crystal  symmetry  case  functional  Sommerfeld constant [mJ/(mol K²)]
TiSnS3Se  Cm  -  PBEsol+DMFT  2.454
WCr  -  (001) film, about 12 Å thick  PBEsol+DMFT  4.624
CoNiP  P4/nmm  (100) in-plane biaxial strain of +3%  PBEsol+DMFT  1.551
Hf2Mn3Ni  R-3m  -  PBEsol+DMFT  18.378
VCu2  Immm  -  PBEsol+DMFT  9.069
HfTiTa2Ge2  I4mm  -  PBEsol+DMFT  6.792
BiNiO3  Pm-3m  -  PBEsol+DMFT  7.585
Cr3Si-type Mo3Al  -  (111) in-plane biaxial strain of +0.75%  PBEsol+DMFT  4.628
TiP4  Cmmm  -  PBEsol+DMFT  5.550
Ti2W10Al3Cu  Fmm2  (001) in-plane biaxial strain of +3%  PBEsol+DMFT  29.66
Ag2Co8Ni  C2/m  -  PBEsol+DMFT  350.8
NbSi4C5  P3m1  -  PBEsol+DMFT  9.61
La2Ni4Sb2CN  C2/m  uniaxial strain ε = -1.5% along [010]  PBEsol+DMFT  20.64
Co2Pt5Ni5  C2/m  -  PBEsol+DMFT  182.9
TaPt2Ni  I-4m2  -  PBEsol+DMFT  3.476
L12 PtNi3(1 1 1) surface  Pm-3m  film thickness 4.2 Å  PBEsol+DMFT  131.40
Co8In(0 0 1) surface  I4/mmm  film thickness 5.3 Å  PBEsol+DMFT  322.56
RhAg6  I4/mmm  -  PBEsol+DMFT  16.086
Ta3Nb2CrC6  P3m1  uniaxial strain ε = -1.5% along [1-100]  PBEsol+DMFT  40.25
RuIr  P4/nmm  -  PBEsol+DMFT  4.718
Cu3GeO4  Pmn21  -  PBEsol+DMFT  29.016
V4IrNi3  R-3m  -  PBEsol+DMFT  48.248
La2Pd2PBiO2  P4mm  -  PBEsol+DMFT  8.664
DyCo2Si2  I4/mmm  -  PBEsol+DMFT  8.070